DFT results

Within RPA@r²SCAN, TeAsBr (P21/m) is found to have an energy per atom referenced to the C2/m structure of 13.90 meV per atom.